Q: What does r2SCAN meta-GGA give for cubic InPtTa6 (space group #200)?
A: The bulk modulus B is 209 GPa.